First-principles data

[MEAM (force field)] alpha-Cr: unit cell volume (2 atoms) = 23.91 Å³, volume per atom = 11.96 Å³
[r²SCAN] ZrTiSe3 [C2/m, monoclinic]: cell volume V (20 atoms) = 446.8 Å³, volume per atom = 22.34 Å³